r²SCAN run on Ag1 S1 Sc1 Se1 [R3m] finished: modulus of elasticity in shear = 20.4 GPa, elastic modulus = 55.7 GPa, Poisson ratio = 0.37, calculated density = 4.90 g/cm3, B = 67.9 GPa, universal elastic anisotropy index = 1.9
r2SCAN+rVV10 run on K4 P2 Pt1 S8 [P-1] finished: theoretical energy gap = 2.30 eV
r2SCAN+rVV10 run on cubic CdTe(110) with a B1 NaH(100) overlayer finished: work of separation W_sep = 0.333 J m-2, shortest interatomic distance across the interface = 1.88 Å, interfacial dipole shift = -1.79 eV
r²SCAN run on As1 Ni1 Pd1 [P4/nmm] finished: bare conduction-electron plasma energy Ep = 4.68 eV, lowest bare plasma energy over all polarisations = 4.45 eV, ħω of the lowest plasmon = 17.20 eV, opaque-surface solar absorptance α_sol = 43 %, visible light transmittance of a 10 nm film = 29 %, hyperbolic spectral bandwidth Δ(ħω) = 0.00 eV